First-principles data

compound & space group & functional & remark & result \\
\hline
PdPt2S3 & Pmmm & r²SCAN & - & unit cell volume (12 atoms) 224.9 Å³ \\
tetragonal KTlSe$_{2}$ & I4/mcm & PBEsol & - & unit cell volume (Z = 4) 453.9 Å³; volume per atom 28.37 Å³ \\
orthorhombic RbPSe$_{6}$ & Pca2$_{1}$ & PBE & - & unit cell volume 1031 Å³; number of atoms in the cell 32 \\
Ta5Ru6Rh & Immm & PBEsol & - & unit cell volume 365.0 Å³; number of formula units Z 2 \\
monoclinic Al$_{4}$Te$_{3}$O$_{3}$ & Cm & PBEsol & - & unit cell volume 427.2 Å³; number of formula units Z 2 \\
hexagonal Co$_{4}$PtGe & P-6m2 & MACE-MPA-0 (machine-learned potential) & - & cell volume V 74.73 Å³; number of atoms in the cell 6; volume per atom 12.45 Å³ \\
BaN6 & Fddd & r²SCAN & - & cell volume (56 atoms) 965.1 Å³ \\
orthorhombic Ni$_{2}$Se$_{3}$ & Cmc2$_{1}$ & r²SCAN & - & cell volume V 341.0 Å³; number of atoms in the cell 20 \\
tetragonal RhCu$_{8}$ & I4/mmm & MACE-MPA-0 (machine-learned potential) & - & unit cell volume (Z = 2) 222.0 Å³; volume per atom 12.33 Å³ \\
monoclinic K$_{3}$CdB$_{5}$O$_{10}$ & P2$_{1}$/c & r²SCAN+rVV10 & it relaxed far from the starting structure & volume of the unit cell 997.1 Å³; number of formula units Z 4 \\
Co6ZrVGe5 & P-6m2 & PET-OMat-S (machine-learned potential) & - & unit cell volume (13 atoms) 170.2 Å³ \\
monoclinic CsRbBi$_{2}$F$_{8}$ & P2/m & CHGNet 0.3.0 (machine-learned potential) & - & unit cell volume 234.7 Å³; number of formula units Z 1 \\
orthorhombic TiVSi$_{4}$ & Amm2 & r²SCAN & - & volume of the conventional unit cell 162.1 Å³; number of formula units Z 2 \\
rhombohedral Ru$_{3}$Sn$_{2}$S$_{2}$ & R-3m & r²SCAN & - & unit-cell volume (hexagonal axes) 369.6 Å³; number of formula units Z 3 \\
monoclinic SrRuO$_{5}$ & Cc & r²SCAN & - & volume of the unit cell 454.2 Å³; number of formula units Z 4 \\
spinel cadmium thiochromite & - & SevenNet-l3i5 (machine-learned potential) & - & unit-cell volume (Z = 8) 1101 Å³ \\
orthorhombic Zr$_{9}$C & Cmmm & r²SCAN & - & unit cell volume 429.6 Å³; number of formula units Z 2 \\
orthorhombic ScHf$_{5}$Si$_{4}$ & Amm2 & r²SCAN & - & unit-cell volume (20 atoms) 362.6 Å³ \\
La2Rh2Sb & Immm & optB88-vdW & - & unit cell volume (10 atoms) 235.2 Å³; volume per atom 23.52 Å³ \\
PbCl2-type BaBrCl & Pnma & r²SCAN+rVV10 & - & cell volume V (12 atoms) 387.7 Å³ \\
hexagonal SiGe & P6$_{3}$/mmc & PET-MAD-S 1.6 (machine-learned potential) & - & unit cell volume 70.96 Å³; number of formula units Z 2; volume per atom 17.74 Å³ \\
orthorhombic Ba$_{4}$SbBr$_{5}$ & Immm & vdW-DF-cx & - & unit cell volume (20 atoms) 826.0 Å³ \\
cubic MgF$_{2}$ (magnesium difluoride) & Pa-3 & r²SCAN+rVV10 & - & unit cell volume 119.0 Å³; number of atoms in the cell 12 \\
layered perovskite SRO214 & I4/mmm & revPBE & - & cell volume V 198.8 Å³; number of formula units Z 2 \\